Calculated properties

## NbO2 (niobium(IV) oxide) in C2, at 300 K
DFT-r2SCAN results
frequency below which heat is carried in 100 nm grains (50%): 88 cm-1
frequency below which heat is carried in 100 nm grains (90%): 243 cm-1

## CsCr5Se8 in C2/m, at 300 K
DFT-r2SCAN results
frequency below which heat is carried in 100 nm grains (50%): 70 cm-1
frequency below which heat is carried in 100 nm grains (90%): 131 cm-1